Calculated properties

crystal, symmetry, method, bulk modulus K [GPa]
Al2Sb3F15, R3, DFT (r2SCAN), 33
CrIrSbO6, P42nm, r2SCAN+U, 241
Sc5TiIn2, Amm2, DFT (r2SCAN), 72
ZnSc3N2 (zinc scandium nitride), P63/mmc, DFT (r2SCAN), 125
HgBeS2 (mercury beryllium sulfide), I-42d, DFT (r2SCAN), 76
Al3SiCN3, Pmn21, DFT (r2SCAN), 210
CdIn4Sb4S, Imm2, DFT (r2SCAN), 44
ordered In0.25Ga0.75Sb0.5As0.5, Amm2, DFT-PBEsol, 55
CuIn3P2S2, P-4m2, DFT (r2SCAN), 70
FeRh2Pt intermetallic, I-4m2, DFT (r2SCAN), 240
Tl2SeO4, P212121, DFT (r2SCAN), 25
ordered GeS0.5Se0.5, P4/mmm, PET-OMAD-S (machine-learned potential), 65